Calculated properties

At the r2SCAN+rVV10 level, NbVCrCo (I4/mmm, no. 139) (remark: doubtful) shows a conventional cell volume (16 atoms) of 215.2 Å³.
At the AM05 level, Ni₆CuAgAl₄ (I4/mmm, no. 139) shows a unit cell volume of 284.4 Å³ and a number of formula units Z of 2.
At the rev-vdW-DF2 level, GaGe₂SbTe₅ (P3m1, no. 156) shows a conventional cell volume (Z = 1) of 255.6 Å³.
According to SevenNet-l3i5 (machine-learned potential), Au4Ag5In (C2/m) has a conventional cell volume (Z = 2) of 368.1 Å³ and a volume per atom of 18.40 Å³.
According to r²SCAN, Cu₄AgZn₅ (P4/mmm, no. 123) has a unit cell volume of 130.6 Å³ and a number of atoms in the cell of 10.
At the DFT-LDA level, AlB2-type ScB₂ (P6/mmm, no. 191) shows a cell volume of 28.70 Å³ and a number of formula units Z of 1.
At the r2SCAN+D3(BJ) level, Mo₂S₂SeTe (Pm, no. 6) shows a cell volume V of 123.1 Å³ and a number of atoms in the cell of 6.
At the r²SCAN level, ZnSc₂Ga₂O₇ (P3m1, no. 156) shows a unit cell volume of 267.6 Å³ and a number of formula units Z of 2.
At the r2SCAN+rVV10 level, Au₂CuAl (I4̄m2, no. 119) shows a volume of the unit cell of 120.1 Å³ and a number of formula units Z of 2.
According to r²SCAN, Ba₃MgRe₂O₉ (P3̄m1, no. 164) has a cell volume (15 atoms) of 197.8 Å³.
According to PET-OMAD-S (machine-learned potential), Pb₂Cd₂SnTe₅ (R3m, no. 160) has a conventional cell volume (hexagonal axes) of 906.4 Å³ and a number of formula units Z of 3.
At the r²SCAN level, ThRhP (P3̄m1, no. 164) shows a cell volume of 118.2 Å³ and a number of atoms in the cell of 6.